First-principles data

kagome-staircase nickel orthovanadate(110), top layer O, then half a layer of O and NiVO, from the bulk band edges by r2SCAN+U => VBM depth below vacuum 7.86 eV
tetragonal scheelite lutetium niobate(101), top layer O, then Lu, from the bulk band edges by HSE06 => VBM depth below vacuum 6.70 eV
silver gallium telluride(110) [I-42d], top layer Te, then AgGa, from the bulk band edges by r2SCAN+rVV10 => VBM depth below vacuum 5.12 eV
ordered In0.2Ga0.8P0.4Sb0.6(11-20) [R3m], film 4.2 angstroms in thickness by PBEsol => VBM depth below vacuum 5.09 eV
quartz-type BAsO4 [P3121], (10-12) surface, ending in O over O and BAsO4, from the bulk band edges by HSE06 => VBM depth below vacuum 11.31 eV
Cs3NpO4(OH)2·3H2O(100) [C2/c], top layer half a layer of CsO, then H, from the bulk band edges by HSE06 => VBM depth below vacuum 6.10 eV
alpha-beryllium bromide(010), top layer Br, then Be, from the bulk band edges by HSE06 => VBM depth below vacuum 7.82 eV
ordered MgSe0.5Te0.5(110) [P4/mmm], film 11.4 angstroms in thickness by mBEEF => VBM depth below vacuum 5.64 eV
ZnP2 [Pna21], (100) surface, 9.2 Å film by HISS => VBM depth below vacuum 5.60 eV
Ag2AuGaF6(010) [C2/m], film 12.8 angstroms in thickness by HISS => VBM depth below vacuum 7.98 eV
RbSbBrF3(010) [P-1], top layer F, then Rb, from the bulk band edges by HSE06 => VBM depth below vacuum 6.93 eV
BaCaGeS4(010) [P2_1/m], top layer half a layer of S, then BaCaGeS2 and 2 S, from the bulk band edges by HSE06 => VBM depth below vacuum 6.46 eV
ordered GaP0.2As0.6Sb0.2(11-20) [R3m], film 4.0 angstroms in thickness by r²SCAN => VBM depth below vacuum 5.44 eV
TiSeS(0001) [P-3m1] by r2SCAN+rVV10 => VBM depth below vacuum 5.76 eV
rubidium iodate(11-20) [R3m], top layer O, then RbIO, from the bulk band edges by r²SCAN => VBM depth below vacuum 6.17 eV
hexagonal diamond silicon(21-30) by r²SCAN => VBM depth below vacuum 5.14 eV [measured: Si (Fd-3m): surface ionisation energy = 5.12 eV]
BaAl4Sb2O12(100) [I4/m], top layer half a layer of Ba, then 2 O, from the bulk band edges by HSE06 => VBM depth below vacuum 7.33 eV
potassium uranate(001) [I4/mmm], film 6.6 angstroms in thickness by r²SCAN => VBM depth below vacuum 4.10 eV
CuB2S4O16(100) [P-1], top layer O, then O, from the bulk band edges by r²SCAN => VBM depth below vacuum 8.90 eV
ordered BiOCl0.5Br0.5, 2D slab, in-plane ε_xx = ε_yy = +1% by LDA (remark: doubtful) => VBM depth below vacuum 7.66 eV
ZnNiP4O12(100) [C2/c], top layer O, then O and O, from the bulk band edges by HSE06 => VBM depth below vacuum 9.87 eV
Sr6CaSn(BO3)6 [R-3], (31-42) surface, ending in Sr (out of Sr3B3O5) over O, half a plane of O, half a plane of O, Sr2B3O5 (out of Sr3B3O5) and O, from the bulk band edges by HSE06 => VBM depth below vacuum 6.46 eV
CoMnV4O12(011) [P1], top layer 4 O, then 2 V and 2 O, from the bulk band edges by HSE06 => VBM depth below vacuum 8.54 eV
BaV4O9(100) [P2/c], top layer half a layer of Ba, then O, from the bulk band edges by HSE06 => VBM depth below vacuum 4.53 eV
CdGa2SnAs4 [I-42m], (101) surface, ending in half a plane of Cd over As, from the bulk band edges by r2SCAN+rVV10 => VBM depth below vacuum 4.83 eV
Y3AgO6 [P-1], (1-10) surface, ending in O over O and O, from the bulk band edges by r²SCAN => VBM depth below vacuum 6.46 eV
pseudobrookite ferric titanate(001), top layer Fe, then O, from the bulk band edges by r2SCAN+U => VBM depth below vacuum 5.87 eV
M-niobium(V) oxide(110) [I4/mmm], top layer 4 O, then 3 O, from the bulk band edges by r²SCAN => VBM depth below vacuum 6.45 eV [measured: Nb2O5 (phase not stated): surface ionisation energy = 7.79 eV]
Sr3PdIrO6(111) [C2/c], top layer Sr, then Sr and 2 O, from the bulk band edges by r²SCAN => VBM depth below vacuum 2.29 eV
SrLaAuSTe2(010) [Cmcm], film 21.6 angstroms in thickness by HSE06 => VBM depth below vacuum 4.05 eV
CaBiZnO2(AsO4) [Pnma], (101) facet by r²SCAN => VBM depth below vacuum 5.91 eV
BiCo2BP2O10(010) [P2_1/m], top layer half a layer of O, then half a layer of O, P, Co, O, O, BiBO2, O, O, Co, P and 2 O, from the bulk band edges by r2SCAN+U => VBM depth below vacuum 9.10 eV